{"formula": "Na2TlSbS3", "sg": "P213", "xc": "r2SCAN+rVV10", "total spin moment [μB/formula unit]": 0.00}